First-principles data

ordered Mg0.25Cd0.75Se (P-43m) by DFT-PBEsol => frequency of the lowest Γ-point optical mode (negative values denote imaginary frequencies) 38.40 cm-1, directionally averaged lattice thermal conductivity κL at 300 K 5.542 W/m-K, isotropic average of the lattice thermal conductivity tensor at 300 K in the absence of isotopic disorder 5.630 W/m-K
LaCoNi2 (R3m) by DFT-r2SCAN => plasma frequency ωp 3.45 eV, rms electron group velocity at EF 4.03 ×10⁵ m/s, ρλ 19.8 ×10⁻¹⁶ Ω m², ωp,min 2.15 eV, maximum plasma frequency 3.94 eV, electrical resistivity times electron mean free path (ρ·λ) for transport along the best axis 15.7 ×10⁻¹⁶ Ω m²
NdRhIn5 (P4/mmm) by DFT-r2SCAN => occupation n_5d per Nd atom 2.6, occupied Nd 5d band centre relative to EF -2.40 eV, occupation n_4d per Rh atom 8.5, occupied Rh 4d band centre relative to EF -2.53 eV, occupation n_5s per In atom 1.1, occupied In 5s band centre relative to EF -5.83 eV
Bi6SiTe10 (R-3m) by r2SCAN+rVV10 => Si–Te nearest-neighbor distance 2.96 Å, Bi–Te nearest-neighbor distance 3.05 Å
MgPt5Pd2 (I4/mmm) by DFT-PBEsol => frequency of the lowest Γ-point optical mode (negative values denote imaginary frequencies) 78.65 cm-1
BiCoSbO6 (P42nm) by r2SCAN+U => vib. free energy (50 K) 66 meV/atom, vib. free energy (100 K) 65 meV/atom, vib. free energy (200 K) 56 meV/atom, vib. free energy (298 K) 40 meV/atom, vib. free energy (600 K) -46 meV/atom, vib. free energy (1000 K) -215 meV/atom
Sc5AsS5 (C2/m) by DFT-r2SCAN => E_form -2.1 eV/atom
Ba2CuBr6 (P21/c) by r2SCAN+rVV10 => site-resolved magnetic moment (Cu) 0.50 μ_B
RhCu (Pmmn) by DFT-r2SCAN => avg. Bader charge (Rh) -0.18 e, avg. Bader charge (Cu) 0.18 e
RhPt2Cu (I4/mmm) by DFT-r2SCAN => plasma frequency ωp 4.69 eV, rms electron group velocity at EF 3.31 ×10⁵ m/s, ρλ 9.71 ×10⁻¹⁶ Ω m², ωp,min 3.36 eV, maximum plasma frequency 5.23 eV, electrical resistivity times electron mean free path (ρ·λ) for transport along the best axis 8.26 ×10⁻¹⁶ Ω m²
NaCl-type PaN by DFT-r2SCAN (remark: metallic, and in good metals electrons carry most of the heat) => bulk/shear modulus ratio 2.32, longitudinal acoustic velocity 5.23 km/s, S-wave velocity VS 2.74 km/s, average elastic wave velocity vm 3.06 km/s, Debye temperature 369 K, κ_min 0.97 W/m-K
YCu3(OH)6Cl3 (P-3m1) by DFT-r2SCAN => electron effective mass mn* (density of states) 10 m_0, electron effective density of states (Nc) at 300 K 8.1e+20 per cm³, energy separation to the next conduction band of the same spin 0.07 eV, hole DOS effective mass 21 m_0, effective density of states in the valence band at 300 K 2.5e+21 per cm³, ΔE to next VB (same spin) 0.00 eV
LaOs2Si2 (I4/mmm) by DFT-r2SCAN => phonon energy ħω below which 50% of the resistivity ρ(77 K) arises 13 meV
film of NbFeSb(110) on ZrCoBi(110) by r2SCAN+rVV10 with HSE06 band edges => valence band offset of the film with respect to the substrate 0.0696 eV, conduction band offset of the film with respect to the substrate 0.0300 eV
YAu3 (Pmmn) by PBE+D3 => volume 19 Å³ per atom
Ho3Cu4Ge4 (Immm) by DFT-r2SCAN => density of states at the Fermi level 0.19 per eV per atom